First-principles data

Ir$_{2}$TaTi in Pm, No. 6, in the ZrTaIr$_{2}$ lattice by GGA-PBEsol => calculated band gap 0.00 eV
Al$_{3}$GaP$_{4}$ in P$\bar{4}$3m, No. 215 by r²SCAN => mean longitudinal polar phonon 57 meV
RuTaAs in F$\bar{4}$3m, No. 216, O-for-As substitution by r2SCAN with HSE06 band edges => transition level above valence band (-2/-3) 1.12 eV, transition level below conduction band (-2/-3) 0.21 eV
WGd$_{6}$O$_{12}$ in R$\bar{3}$, No. 148 by r²SCAN => sizes of spin moments (with spin-orbit coupling, Gd) 6.80 μB
SnRh$_{2}$MgO$_{6}$ in R3, No. 146 by r²SCAN => gap slope with pressure 14.8 meV/GPa, calculated gap slope with log volume -3.00 eV, calculated least direct gap slope with log volume -3.01 eV, hydrostatic bulk modulus 203 GPa
CaMg6NiO8 in P4/mmm by r2SCAN+U => distance to the next valence band of its spin 0.39 eV
SnSr$_{2}$O$_{4}$ in P4$_{2}$/ncm, No. 138, Sc-for-Sr substitution, site fraction 1/8 by r²SCAN => lattice constant a 5.783 Å, lattice constant c 12.47 Å, mean distance from the doped site to its 7 nearest neighbours 2.444 Å, change in volume per atom 0.104 %
ZrUK$_{2}$O$_{6}$ in Fm$\bar{3}$m, No. 225 by r²SCAN => distance to the next valence band 0.00 eV
Zn3MnTe4 in P-43m by r2SCAN+rVV10 => elastic constant (C11) 66.8 GPa, elastic constant (C12) 40.3 GPa, elastic constant (C44) 27.5 GPa
P6$_{3}$/m Ca$_{5}$P$_{3}$O$_{12}$F(11$\bar{2}$0)/P4$_{2}$/mnm SnO$_{2}$(110) stack by r2SCAN+rVV10 => work of separation 1.52 J/m², shortest distance across 2.03 Å, interface dipole -2.45 eV
W$_{6}$AgTe$_{6}$ in C2/m, No. 12 by r2SCAN+rVV10 => field gradient Vzz (Ag) -5.50 ×10²¹ V/m², field gradient's asymmetry (Ag) 0.01
C20H32Cl2MnN4O12 in P-1 by r2SCAN+rVV10 => volume 9.2 Å³ per atom
YCd2SbO6 in R3 by r²SCAN => electron density of states mass 0.31 m_e, effective density of conduction states at 300 K 4.3e+18 per cm³, distance to the next conduction band 3.08 eV, hole mass 3.9 m_e, hole density of states mass 6.2 m_e, effective density of valence states at 300 K 3.8e+20 per cm³
LiNa$_{3}$Fr$_{4}$Te$_{4}$ in I$\bar{4}$2m, No. 121 by GGA-PBEsol => formation energy -0.98 eV per atom
cubic Mg$_{2}$Ge by HSE => calculated least direct gap 1.70 eV [experiment: smallest direct gap 1.64 eV (antifluorite, E0 transition at k = 0, tentative assignment, electroreflectance)]
Nb$_{2}$SrO$_{6}$ in Pbam, No. 55 by r²SCAN => static dielectric constant 49.3 [experiment: Nb2SrO6 (P21/c): static permittivity 20.1 (ceramic, at microwave frequency)]